According to r2SCAN+SOC, ZnAl$_{2}$Se$_{2}$S$_{2}$ (No. 5) has a valence spin splitting of 8 meV, a valence spin splitting coefficient α of 0.08 eV Å, a conduction spin splitting of 0.00 meV and a conduction spin splitting coefficient α of 0.05 eV Å.
According to r2SCAN+SOC, HgHfF6 (R-3) has a valence spin splitting of 0.00 meV, a valence spin splitting coefficient α of 0.00 eV Å, a conduction spin splitting of 0.00 meV and a conduction spin splitting coefficient α of 0.00 eV Å.
At the r2SCAN+SOC level, Li2GeO3 (C2/m) shows a valence spin splitting of 0.00 meV, a valence spin splitting coefficient α of 0.00 eV Å, a conduction spin splitting of 0.00 meV and a conduction spin splitting coefficient α of 0.00 eV Å.
According to r2SCAN+SOC, the barium strontium niobium oxide Ba$_{2}$Sr$_{3}$Nb$_{10}$O$_{30}$ (No. 1) has a valence spin splitting of 0.00 meV and a conduction spin splitting of 3 meV.
At the r2SCAN+SOC level, the rubidium cadmium palladium bromide Rb$_{2}$Cd$_{2}$PdBr$_{8}$ (No. 12) shows a valence spin splitting of 0.00 meV, a valence spin splitting coefficient α of 0.00 eV Å, a conduction spin splitting of 0.00 meV and a conduction spin splitting coefficient α of 0.00 eV Å.
According to r2SCAN+SOC, MgAsS$_{2}$Br (No. 12) has a valence spin splitting of 0.00 meV, a valence spin splitting coefficient α of 0.00 eV Å, a conduction spin splitting of 0.00 meV and a conduction spin splitting coefficient α of 0.00 eV Å.
At the r2SCAN+SOC level, the rubidium strontium indium bromide RbSrInBr$_{6}$ (No. 163) shows a valence spin splitting of 0.00 meV, a valence spin splitting coefficient α of 0.00 eV Å, a conduction spin splitting of 0.00 meV and a conduction spin splitting coefficient α of 0.00 eV Å.
According to r2SCAN+SOC, the silver bismuth oxide AgBi$_{3}$O$_{6}$ (No. 10) has a valence spin splitting of 0.00 meV, a valence spin splitting coefficient α of 0.00 eV Å, a conduction spin splitting of 0.00 meV and a conduction spin splitting coefficient α of 0.00 eV Å.
According to r2SCAN+SOC, C$_{9}$H$_{17}$B$_{9}$FeO$_{2}$ (No. 2) has a valence spin splitting of 0.00 meV, a valence spin splitting coefficient α of 0.00 eV Å, a conduction spin splitting of 0.00 meV and a conduction spin splitting coefficient α of 0.00 eV Å.
According to r2SCAN+SOC, La2CuSbS5 (Ima2) has a valence spin splitting of 0.00 meV, a valence spin splitting coefficient α of 0.09 eV Å and a conduction spin splitting of 36 meV.
At the r2SCAN+SOC level, Cs$_{2}$PoBr$_{2}$Cl$_{4}$ (No. 139) shows a valence spin splitting of 0.00 meV, a valence spin splitting coefficient α of 0.00 eV Å, a conduction spin splitting of 0.00 meV and a conduction spin splitting coefficient α of 0.00 eV Å.
According to r2SCAN+SOC, the barium zirconium fluoride BaZr$_{2}$F$_{10}$ (No. 15) has a valence spin splitting of 0.00 meV, a valence spin splitting coefficient α of 0.00 eV Å, a conduction spin splitting of 0.00 meV and a conduction spin splitting coefficient α of 0.00 eV Å.
At the r2SCAN+SOC level, CuAlSiSe$_{4}$ (No. 82) shows a valence spin splitting of 0.00 meV, a valence spin splitting coefficient α of 0.09 eV Å and a conduction spin splitting of 10 meV.
According to r2SCAN+SOC, the yttrium molybdenum nitride YMoN$_{3}$ (No. 15) has a valence spin splitting of 0.00 meV, a valence spin splitting coefficient α of 0.00 eV Å, a conduction spin splitting of 0.00 meV and a conduction spin splitting coefficient α of 0.00 eV Å.
According to r2SCAN+SOC, the indium gallium sulfide InGaS$_{3}$ (No. 169) has a valence spin splitting of 12 meV and a conduction spin splitting of 0.00 meV.
At the r2SCAN+SOC level, C$_{11}$H$_{6}$F$_{5}$NO$_{2}$ (No. 2) shows a valence spin splitting of 0.00 meV, a valence spin splitting coefficient α of 0.00 eV Å, a conduction spin splitting of 0.00 meV and a conduction spin splitting coefficient α of 0.00 eV Å.
According to r2SCAN+SOC, RbSn$_{2}$BrCl$_{4}$ (No. 140) has a valence spin splitting of 0.00 meV, a valence spin splitting coefficient α of 0.00 eV Å, a conduction spin splitting of 0.00 meV and a conduction spin splitting coefficient α of 0.00 eV Å.
At the r2SCAN+SOC level, CsLi2Sb (Pmmn) shows a valence spin splitting of 0.00 meV, a valence spin splitting coefficient α of 0.00 eV Å, a conduction spin splitting of 0.00 meV and a conduction spin splitting coefficient α of 0.00 eV Å.
According to r2SCAN+SOC, Y2OSe2 (Pnma) has a valence spin splitting of 0.00 meV, a valence spin splitting coefficient α of 0.00 eV Å, a conduction spin splitting of 0.00 meV and a conduction spin splitting coefficient α of 0.00 eV Å.
According to r2SCAN+SOC, palladium(II) diphosphate (No. 15) has a valence spin splitting of 0.00 meV, a valence spin splitting coefficient α of 0.00 eV Å, a conduction spin splitting of 0.00 meV and a conduction spin splitting coefficient α of 0.00 eV Å.
At the r2SCAN+SOC level, Na$_{2}$TlSbS$_{4}$ (No. 114) shows a valence spin splitting of 11 meV and a conduction spin splitting of 82 meV.
At the r2SCAN+SOC level, C10H8N2 (P21/c) shows a valence spin splitting of 0.00 meV, a valence spin splitting coefficient α of 0.00 eV Å, a conduction spin splitting of 0.00 meV and a conduction spin splitting coefficient α of 0.00 eV Å.
At the r2SCAN+SOC level, the rubidium zirconium chloride RbZrCl$_{5}$ (No. 15) shows a valence spin splitting of 0.00 meV, a valence spin splitting coefficient α of 0.00 eV Å, a conduction spin splitting of 0.00 meV and a conduction spin splitting coefficient α of 0.00 eV Å.
According to r2SCAN+SOC, ordered CdTe$_{0.2}$S$_{0.8}$ (No. 119) has a valence spin splitting of 0.00 meV, a valence spin splitting coefficient α of 0.06 eV Å and a conduction spin splitting of 0.00 meV.
According to r2SCAN+SOC, C$_{15}$H$_{14}$N$_{2}$O (No. 2) has a valence spin splitting of 0.00 meV, a valence spin splitting coefficient α of 0.00 eV Å, a conduction spin splitting of 0.00 meV and a conduction spin splitting coefficient α of 0.00 eV Å.
At the r2SCAN+SOC level, C15H21NO2 (P-1) shows a valence spin splitting of 0.00 meV, a valence spin splitting coefficient α of 0.00 eV Å, a conduction spin splitting of 0.00 meV and a conduction spin splitting coefficient α of 0.00 eV Å.
According to r2SCAN+SOC, SrHAsO4·H2O (Pbca) has a valence spin splitting of 0.00 meV, a valence spin splitting coefficient α of 0.00 eV Å, a conduction spin splitting of 0.00 meV and a conduction spin splitting coefficient α of 0.00 eV Å.
At the r2SCAN+SOC level, C$_{11}$H$_{12}$N$_{2}$O$_{2}$ (No. 4) shows a valence spin splitting of 0.00 meV and a conduction spin splitting of 0.00 meV.
At the r2SCAN+SOC level, intermetallic Ti$_{2}$NiPtSn$_{2}$ (No. 6) shows a valence spin splitting of 0.00 meV, a conduction spin splitting of 10 meV and a conduction spin splitting coefficient α of 0.16 eV Å.
According to r2SCAN+SOC, Rb$_{2}$Ag$_{2}$ZrSeS$_{3}$ (No. 1) has a valence spin splitting of 16 meV, a valence spin splitting coefficient α of 0.07 eV Å and a conduction spin splitting of 0.00 meV.
At the r2SCAN+SOC level, C28H20N2O4 (P-1) shows a valence spin splitting of 0.00 meV, a valence spin splitting coefficient α of 0.00 eV Å, a conduction spin splitting of 0.00 meV and a conduction spin splitting coefficient α of 0.00 eV Å.
At the r2SCAN+SOC level, rubidium tetrafluoroaluminate (No. 127) shows a valence spin splitting of 0.00 meV, a valence spin splitting coefficient α of 0.00 eV Å, a conduction spin splitting of 0.00 meV and a conduction spin splitting coefficient α of 0.00 eV Å.